A neutral Zn monovacancy (V_Zn) in ordered ZnTe₀.₅Se₀.₅ (R3m) was studied in r²SCAN, where its vacancy-induced change in total magnetic moment equals 0.00 Bohr magnetons. A neutral O monovacancy (V_O) in Ga(NO₂)(NO₃)₄ (C2) was studied in r2SCAN+rVV10, where its vacancy-induced change in total magnetic moment equals 0.00 Bohr magnetons. A neutral Cu monovacancy (V_Cu) in Tl₂Cu₂Hf₃Se₈ (C2/m) was studied in r²SCAN, where its vacancy-induced change in total magnetic moment equals 0.00 Bohr magnetons. A neutral O monovacancy (v_O) in Ti₃VO₆ (Pc) was studied in r²SCAN, where its vacancy-induced change in total magnetic moment equals -0.06 Bohr magnetons.